First-principles data

chromium(III) tantalate (space group C2/m, no. 12) was studied in r²SCAN+U, where its magnetization M equals 0.00 μ_B/atom.
In3Al3P2Sb4 (space group P3m1, no. 156) (at the lattice parameters of Ga3Al3P2Sb4) was studied in DFT (PBEsol) (remark: without LO-TO splitting), where its highest Γ-point phonon frequency equals 459 cm-1.
Within DFT (r2SCAN), CaNi2Zn2 (space group I4/mmm, no. 139) is found to have a lightness in the CIE L*a*b* color space of 82, a redness (a*) of 0.00, a CIE b* of 7 and a C* of 7.
BaMgC2N4 (space group R-3m, no. 166) was studied in DFT (r2SCAN) (remark: doubtful), where its mh* (harmonic average over directions) equals 1.061 mₑ.
Within DFT (r2SCAN), Gd5Ga3 (space group P4/ncc, no. 130) is found to have an unscreened free-carrier plasma energy ħω_p of 0.98 eV, a lowest unscreened intraband plasma energy over electric-field directions of 0.64 eV, a lowest bulk plasmon energy of 13.25 eV, a negative of the ratio of the real to the imaginary part of the permittivity at 633 nm of 0.16, a solar absorptance at zero transmittance of 46 % and a visible light transmission (VLT) through a 10 nm film of 33 %.
Within r²SCAN+SOC, CsMo(SO4)2 (space group P-3) is found to have a spin magnetization of 0.18 T.
MoS2(0001) [R3m]/BaHI(001) [P4/nmm] was studied in r²SCAN+rVV10, where its work of interfacial separation equals 0.21 J m-2, its shortest distance across the interface equals 3.50 Å and its dipole-induced potential shift at the interface equals -0.12 eV.
Within r²SCAN+rVV10, LaBN2 (space group R-3c, no. 167) is found to have a magnetization M of 0.00 μ_B/atom.
NaLiTlBr3 (space group P21/m, no. 11) was studied in r²SCAN+rVV10, where its average Bader volume of Na equals 9.5 Å^3, its average Bader volume of Li equals 3.7 Å^3, its average Bader volume of Tl equals 32.1 Å^3 and its average Bader volume of Br equals 41.0 Å^3.
Within DFT (PBEsol), CrCo3 (space group I4/mmm, no. 139) (-0.5% equibiaxial strain in (001)) (remark: doubtful) is found to have an electronic DOS in a window of about ±0.2 eV centered on the Fermi energy of 1.251 states/eV per atom, a Fermi velocity averaged over the Fermi surface of 2.442 10⁵ m/s, a spin polarization near EF of -20.08 %, a maximum spin magnetic moment on a single atom of 0.941 Bohr magnetons, an elastic strain energy of 0.678 meV atom⁻¹ and an average in-plane stress (σxx + σyy)/2 (tensile > 0) of -1.988 GPa.
Within BEEF-vdW, neutral antisite As on the Fe sublattice in FeZrAs2 (space group P4/nmm, no. 129) (supercell of 32 atoms) is found to have an electronic DOS in a window of about ±0.4 eV centered on the Fermi energy of 0.661 states/eV per atom.
KTl2CrF6 (space group Fm-3m, no. 225) was studied in r²SCAN+U, where its effective mass of electrons equals 0.54 mₑ.
A Mn-for-Sc substitution in cubic scandium sesquioxide (space group Ia-3, no. 206) (Wyckoff 24d, x = 0.29, y = 0, z = 0.25) was studied in hybrid DFT (HSE06), where its E_ZPL (hole capture, initial charge -1) equals 3.00 eV, its relaxation energy E_rel (hole capture, initial charge -1) equals 1.45 eV, its mean phonon energy ħω for hole capture at q = -1 equals 62 meV, its lower bound to the Huang-Rhys S factor for hole capture at a centre in charge state -1 equals 23.6, its classical barrier height Eb for nonradiative h⁺ capture at q = -1 equals 0.41 eV and its photoluminescence peak energy for radiative recombination of a valence-band hole with the defect in charge state -1 equals 1.54 eV.
Within DFT (r2SCAN), K2Sn2O3(100) surface (space group Pnma, no. 62) is found to have a surface ionization potential (IP) of 4.12 eV.
CsEuP4O12 (space group P21/c, no. 14) was studied in r²SCAN shifted to the HSE06 gap, where its E_onset (direct absorption, α = 1/μm) equals 3.67 eV, its calculated E_onset − Eg equals 0.02 eV, its E_onset (direct absorption, α = 10/μm) equals 9.71 eV, its direct absorption coefficient at 589 nm equals 0.00 per μm and its η_max of an ideal 0.5 μm thick solar cell (direct transitions only) equals 0.6 %.
NbAu2(001) surface (space group I4/mmm, no. 139) (thickness t = 18.1 Å) was studied in rVV10+SOC, where its work function Φ equals 4.76 eV.
Within DFT (r2SCAN), BiInO2 (space group P63/mmc, no. 194) is found to have a visible light transmission (VLT) through a 10 nm film of 65 %, a bandwidth of hyperbolic dispersion of 0.98 eV and a mean imaginary dielectric constant ε₂ due to interband transitions at wavelengths of 800 to 2500 nm of 0.23.
Within DFT (r2SCAN), ordered W0.75Mo0.25(100) surface (space group P4/nmm, no. 129) (thickness t = 9.4 Å) is found to have a work function Φ of 4.07 eV.
SrYbSi4N7 (space group P63mc, no. 186) was studied in r²SCAN shifted to the HSE06 gap, where its RI at 589 nm (polarization ⊥ c) equals 2.02 and its refractive index at 589 nm for light polarized along c equals 2.01.
ordered ZnS0.75Se0.25 (space group P-4m2, no. 115) (16 GPa) was studied in DFT (r2SCAN), where its lattice parameter a equals 3.671 Å, its length of lattice vector c equals 10.35 Å, its ρ_calc equals 5.197 g cm⁻³ and its mean nearest-neighbor separation equals 2.235 Å.
Within DFT (r2SCAN), ScMnB4 (space group Pbam) is found to have a ρ_calc of 4.51 g cm⁻³, a formation energy ΔEcp relative to the most competing phases of -28 meV atom⁻¹, a cohesive energy per atom of 6.05 eV atom⁻¹ and a N(EF) of 0.25 per eV per atom.
Within DFT (r2SCAN), LaY2PuS4 (space group P2/m, no. 10) is found to have a size of the spin moment per plutonium atom with spin-orbit interaction included of 4.91 Bohr magnetons.
Within DFT (r2SCAN), Sc10Ga3Ge3 (space group P-62m, no. 189) is found to have an interstitial electron count per f.u. of 0.11.
C7H6MnN4O2 (space group P21/c, no. 14) was studied in r²SCAN+rVV10, where its max. atomic-sphere spin moment ms equals 4.01 Bohr magnetons, its average spin splitting in the highest 1 eV of occupied states equals 0.009 eV, its average spin splitting within 1 eV above the conduction band minimum equals 0.018 eV and its ΔE (lowest non-altermagnetic order minus lowest altermagnetic order) equals 0.0 meV per magnetic atom.
Within DFT (r2SCAN), the (100) surface of CaCr(PO4)2 (space group C2/m) (ending in O over O) is found to have an O surface-atom displacement along the outward normal, referenced to the slab center of 0.33 Å.
cobalt(II,III) sulfide (space group Fd-3m, no. 227) was studied in r²SCAN+D4, where its spin moment per Co atom equals 1.96 Bohr magnetons.
LiSrZnF6 (space group P312) (+0.75% biaxial strain in the (0001) plane) was studied in WC, where its lowest Γ-point phonon frequency excluding acoustic modes (imaginary reported as negative) equals 70.10 cm-1.
Zr2AuAl2 (space group P4/mbm) was studied in DFT (r2SCAN), where its nearest-neighbour Au–Al distance equals 2.56 Å and its nearest-neighbour Zr–Al distance equals 2.85 Å.
Within mBJ, pyrite-type SiN2 (-2.4% equibiaxial strain in (001)) (remark: doubtful) is found to have a mh* (harmonic average over directions) of 0.727 mₑ.
cubic LaMn7O12 was studied in DFT (r2SCAN), where its lattice parameter a equals 7.462 Å, its ρ_calc equals 5.720 g cm⁻³, its mean nearest-neighbor separation equals 1.986 Å, its shortest La–X distance (X in the first shell) equals 2.654 Å and its longest La bond length in the first coordination shell equals 2.654 Å.
Within DFT (r2SCAN), C22H18N2O4 (space group P-1) is found to have a r2SCAN band gap without spin-orbit coupling of 2.76 eV.
perovskite SrIrO3 (space group Pnma) was studied in hybrid DFT (HSE06) (remark: doubtful: it includes the strain energy of another functional's geometry), where its E_f equals -1.56 eV atom⁻¹.